With DFT-HSE06, we obtain for rhombohedral Ag3 Ir5 S9 in R-3, No. 148 a magnetic moment of 0.00 μB per atom.